Calculated properties

crystal & symmetry & method & zz component of the Cu electric-field-gradient tensor in its principal axis system [×10²¹ V/m²] & asymmetry parameter of the electric field gradient at Cu & size of the Cu NMR quadrupolar coupling C$_Q$ [MHz] & highest nuclear quadrupole resonance frequency of copper [MHz] & zz component of the S electric-field-gradient tensor in its principal axis system [×10²¹ V/m²] & asymmetry parameter of the electric field gradient at S \\
\hline
CuSO$_4$ & P$\bar{4}$2c, #112 & r2SCAN+U & -20.8 & 0.00 & 111 & 55.3 & 1.97 & 0.36 \\